Computed values

La3MgAg2 (space group P4/mmm) | r2SCAN meta-GGA | spin polarisation at the Fermi level: -11 %